[DFT (PBEsol)] KCaSbBr2Cl4 (space group C2): unit cell volume (Z = 2) = 591.9 Å³